Simulation summary

Measurements on WS2 (P63/mmc) find a formation enthalpy of -259.41 kJ/mol (298 K).
Q: What does r2SCAN+rVV10 give for WS2 [P-6m2]?
A: The formation enthalpy is -0.91 eV/atom.

Task: estimate the r2SCAN meta-GGA result for LaNi4Sn [Cmmm].
Answer: ε1 at 633 nm -9.3 and optical dielectric constant (imaginary part, 633 nm) 18

Task: estimate the r2SCAN+rVV10 result for the cesium protactinium chloride Cs3PaCl8 [I-42m, #121].
Answer: calculated minimum direct band gap with spin-orbit coupling 1.79 eV

Q: What does SevenNet-0+D3(BJ) (machine-learned potential) give for LiAlS2O8 [C2/m, #12]?
A: The Hill shear modulus is 44.75 GPa, the Young's modulus E in the Hill approximation is 106.2 GPa, the ν (Hill average) is 0.187, the longitudinal acoustic velocity (polycrystalline average) is 6.232 km/s, the polycrystalline shear wave velocity is 3.868 km/s and the Debye temperature ΘD from the average sound velocity is 580.6 K.

Task: estimate the r2SCAN+rVV10 result for At4Cl [P1, #1].
Answer: calculated minimum direct band gap 1.20 eV, calculated Eg^SOC 0.58 eV and calculated minimum direct band gap with spin-orbit coupling 0.73 eV

Q: What does DFT (PBEsol) give for NbAl4 [I4/m]?
A: The electronic density of states near the Fermi level (within about 0.2 eV) is 0.554 states/eV per atom.

Q: What does r2SCAN+rVV10 give for the cesium cadmium ruthenium bromide CsCdRuBr6 [C2, #5]?
A: The energy above the convex hull is 70 meV per atom, the cohesive energy Ec is 2.91 eV/atom and the density ρ is 4.23 g/cm^3.

Q: What does r2SCAN meta-GGA give for the copper tungsten oxide Cu4WO5 [Cm, #8]?
A: The density ρ is 6.62 g/cm^3, the E_hull (compound itself excluded from the hull) is 36 meV per atom and the cohesive energy Ec is 4.97 eV/atom.

Task: estimate the r2SCAN meta-GGA result for the magnesium cobalt gallium carbide MgCo6GaC2 [Fm-3m, #225].
Answer: minimum Co–C interatomic distance 1.87 Å, minimum Co–Ga interatomic distance 2.65 Å and minimum Mg–Co interatomic distance 2.65 Å

Task: estimate the MACE-MPA-0 (machine-learned potential) result for the titanium gallium tin nitride Ti4GaSnN2 [P-6m2, #187].
Answer: min. optical phonon freq. at Γ (imag. as negative) 77.17 cm^-1

Q: What does evGW@r2SCAN give for cadmium zirconate (CdZrO3) [Pnma, #62] (same cell size and shape as CaZrO3)?
A: The calculated direct gap Eg,dir is 4.016 eV.

Q: What does DSH give for Ca2H3Br [P-3m1, #164] (uniaxial strain ε = +1.6% along [0001])?
A: The calculated band gap is 3.19 eV.

Task: estimate the r2SCAN+rVV10 result for cubic Ir(111) deposited on B1 LiF(100), fit 2.
Answer: shortest film–substrate distance 3.03 Å and potential step due to the interface dipole 0.941 eV

Q: What does r2SCAN+rVV10 with HSE06 band edges give for a Se_i center in Ga2TeSe2 [I41md, #109] (at the allowed chemical potentials that minimize its formation energy) (remark: further charges may be stable)?
A: The E_form at the VBM (q = +1) is 0.81 eV, the E_form at the VBM (q = 0) is 1.04 eV, the E_form at the VBM (q = -1) is 3.24 eV and the E_form at the VBM (q = -2) is 5.27 eV.

Task: estimate the r2SCAN+U result for strontium manganese pyrophosphate (SrMnP2O7) [P21/c, #14] (remark: without LO-TO splitting).
Answer: maximum zone-center phonon frequency (no LO-TO splitting) 1172 cm^-1

Task: estimate the DFT-LDA result for B6NP4As [P3m1] (remark: doubtful: it includes the strain energy of another functional's geometry).
Answer: formation enthalpy -0.32 eV/atom

Q: What does r2SCAN meta-GGA give for the (010) surface plane of scandium germanide Sc3Ge7 [Cmmm, #65] (outermost layer a half-occupied layer of Ge, subsurface Sc and, on the other side, outermost layer a half-occupied layer of Ge, subsurface ScGe)?
A: The avg. surface energy γs is 0.82 J/m^2 and the average isotropic surface stress (positive = tensile) is 1.4 N/m.

Q: What does r2SCAN meta-GGA give for the La-Rh-In compound La2RhIn8 [P4/mmm, #123]?
A: The energy width ΔE of the hyperbolic window is 0.00 eV and the mean imaginary part of the interband dielectric function from 800 to 2500 nm is 41.

Task: estimate the DFT (PBEsol) result for InAl3P3Sb [R3m, #160].
Answer: min. optical phonon freq. at Γ (imag. as negative) 44.79 cm^-1

Task: estimate the r2SCAN+rVV10 result for Al11O15N [P1, #1].
Answer: formation enthalpy -3.18 eV/atom

Q: What does r2SCAN meta-GGA give for the W-Ru-Zn compound WRu2Zn [P4/mmm, #123]?
A: The density of states at the Fermi energy including spin-orbit interaction is 0.49 per eV per atom and the cohesive energy with SOC is 5.43 eV/atom.

Task: estimate the r2SCAN+rVV10 with HSE06 band edges result for cubic antiperovskite Sr3BiN.
Answer: p-type doping limit above the VBM 0.03 eV and n-type pinning energy below the conduction band minimum -0.93 eV

Q: What does r2SCAN meta-GGA give for La2Zn2Si [C2/m]?
A: The reflectivity at 450 nm is 48 %, the reflectivity at 550 nm is 52 %, the reflectivity at 633 nm is 51 % and the reflectivity at 650 nm is 51 %.

Q: What does DFT (PBEsol) give for the zirconium oxide Zr2O [P-3m1, #164]?
A: The electronic density of states near the Fermi level (within about 0.4 eV) is 0.392 states/eV per atom.